Computed values

[AM05] AlB2-type tantalum diboride (P6/mmm, #191): unit-cell volume = 27.00 Å³, number of atoms in the cell = 3, volume per atom = 9.002 Å³
[optB86b-vdW] BaLa2In2Se7 (Pbam): unit-cell volume (24 atoms) = 658.8 Å³
[r2SCAN] Al2Pt2MgLa (P-3m1, #164): unit-cell volume (Z = 1) = 118.8 Å³
[PBEsol] Ru3CoMn2Ca3P6 (F222, #22): unit-cell volume = 897.5 Å³, number of atoms in the cell = 60, volume per atom = 14.96 Å³